Calculated properties

r²SCAN gives Ta3W5 (space group Im-3m, no. 229) a softest optical mode frequency at q = 0 (negative if unstable) of 144.1 1/cm, a mean linear thermal expansivity at 300 K of 5.027 ppm/°C, a mode-averaged Grüneisen parameter at T = 300 K of 1.718, an isobaric heat capacity Cp at T = 300 K of 194.32 J/(mol K) and a third-law entropy at 298.15 K of 269.84 J/(mol K).
PBEsol+DMFT gives Ir3RhCo4 (space group R3m) a γel of 90.32 mJ/(mol K²).
r²SCAN predicts that Zr5Co2Bi2 (space group Cmce, no. 64) has an E above hull of 71 meV atom⁻¹, an E_coh of 5.05 eV per atom, an electronic DOS g(EF) of 0.72 per eV per atom, a bare electronic specific heat coefficient γ of 15.21 mJ/(mol K²), a mass per unit volume of 8.41 g/cm3 and a SOC-corrected formation energy of -0.323 eV per atom.
r²SCAN predicts that La2RhGa7 (space group P-4m2, no. 115) has an E above hull of 62 meV atom⁻¹, an E_coh of 3.97 eV per atom, an electronic DOS g(EF) of 0.35 per eV per atom, a bare electronic specific heat coefficient γ of 8.3 mJ/(mol K²) and a mass per unit volume of 7.32 g/cm3.
PBEsol+DMFT gives HNiSe2 (space group Pmn21) (on the lattice of HNiS2) a γel of 3.760 mJ/(mol K²).
r²SCAN+rVV10 gives uranium diantimonide (USb2) (space group P4/nmm, no. 129) an E above hull of 0.0 meV atom⁻¹, an E_coh of 4.39 eV per atom, an electronic DOS g(EF) of 0.57 per eV per atom, a bare electronic specific heat coefficient γ of 4.02 mJ/(mol K²), a mass per unit volume of 9.71 g/cm3 and a SOC-corrected formation energy of -0.539 eV per atom. Experiment gives it a Sommerfeld coefficient of 12.48 mJ/(mol K²) (powder, adiabatic calorimetry), a density of 10.04 g/cm³ (tetragonal) and a formation enthalpy of -176 kJ/mol, or -0.608 eV/atom (298 K).
r²SCAN+rVV10 predicts that melt-quenched amorphous B0.54Si0.46O1.15N0.38 (remark: a learned potential made the glass) has a vibrational entropy S_vib at 300 K of 1.48 k_B per atom and a vibrational zero-point energy of 120 meV atom⁻¹.
r²SCAN+U+rVV10 predicts that Rb2NaNiBr6 (space group R-3m, no. 166) has an E above hull of 91 meV atom⁻¹, an electronic DOS g(EF) of 0.53 per eV per atom, a bare electronic specific heat coefficient γ of 12.5 mJ/(mol K²) and a mass per unit volume of 4.07 g/cm3.
r²SCAN+rVV10, harmonic, at constant volume predicts that Zn5Te4Se (space group P3m1) has a CV(298 K) from r2SCAN harmonic phonons of 240 J/(mol K).
r²SCAN+rVV10 gives bulk Janus 3R-molybdenum sulfoselenide (MoSeS) a CV at 50 K of 10.5 J/(mol K), a CV at 100 K of 31.5 J/(mol K), a CV at 200 K of 56.7 J/(mol K), a CV at 298 K of 65.7 J/(mol K), a CV at 600 K of 72.3 J/(mol K) and a CV at 1000 K of 73.8 J/(mol K).
PBEsol+DMFT gives NbTaGe2Sb2 (space group P4mm, no. 99) a γel of 4.374 mJ/(mol K²).
r²SCAN+rVV10 gives amorphous B68N32 at 3.021 g/cm³ (remark: a learned potential made the glass) a vibrational entropy S_vib at 300 K of 0.657 k_B per atom and a vibrational zero-point energy of 141 meV atom⁻¹.